Simulation summary

Formula & Symmetry & Method & Imaginary part of the interband dielectric function at 3 eV & Imaginary part of the interband dielectric function at 5 eV \\
\hline
Au7In3 & P-3c1 & DFT (r2SCAN) & 7.7 & 4.4 \\